Simulation summary

We ran PBEsol on Ru2Ge3 in C2/c (remark: doubtful: it relaxed to a cell whose proportions differ from the given one's by over 8%) and found that its unit cell volume is 333.5 Å³, its number of atoms in the cell is 20 and its volume per atom is 16.68 Å³. When Zr$_2$TiNi$_2$Si$_3$ in Cmc2$_1$ is calculated with r2SCAN, the volume of the unit cell is 476.7 Å³ and the number of formula units Z is 4. We ran PBE on MgZnH3F in Cm and found that its volume of the conventional unit cell (Z = 4) is 244.5 Å³ and its volume per atom is 10.19 Å³. When CSi$_3$ in P-6m2 is calculated with LDA, the unit cell volume is 113.9 Å³ and the number of atoms in the cell is 8. When W2Tc3 in P42/mnm is calculated with r2SCAN, the unit cell volume (Z = 6) is 452.1 Å³ and the volume per atom is 15.07 Å³. When Cd2STe in P3m1 is calculated with PBE+D3, the unit cell volume is 240.1 Å³, the number of formula units Z is 2 and the volume per atom is 30.02 Å³. We ran revPBE on ordered Ga$_{0.75}$Al$_{0.25}$N in Cm and found that its volume of the unit cell (16 atoms) is 191.3 Å³. We ran r2SCAN+D3(BJ) on MgSnF6 in P312 and found that its unit cell volume is 98.45 Å³, its number of formula units Z is 1 and its volume per atom is 12.31 Å³. We ran revPBE on Ba$_2$ZrSnO$_6$ in P4/mmm and found that its unit-cell volume (10 atoms) is 151.1 Å³. When PbCdSe2 in P4/mmm is calculated with MS-B86bl, the unit cell volume is 106.2 Å³ and the number of atoms in the cell is 4. When PbC$_2$N$_2$S$_2$ in P-1 is calculated with r2SCAN+rVV10, the unit cell volume (14 atoms) is 259.7 Å³. When Rb2ZrBr6 in Fm-3m is calculated with PBEsol, the unit cell volume is 1196 Å³ and the number of formula units Z is 4. We ran r2SCAN on Cu$_6$Ge in R-3 and found that its unit-cell volume (hexagonal axes, Z = 3) is 250.3 Å³. We ran r2SCAN on K$_3$Bi$_2$(PO$_4$)$_3$ in P6$_3$/m and found that its unit cell volume is 592.0 Å³ and its number of atoms in the cell is 40. When Bi$_5$Cu$_4$S$_{10}$ in C2/m is calculated with r2SCAN, the cell volume V is 837.1 Å³ and the number of formula units Z is 2. We ran PET-OMAD-S+D3(BJ) (machine-learned potential) on GeTiO$_4$ in P2$_1$/c and found that its volume of the unit cell (Z = 2) is 116.9 Å³.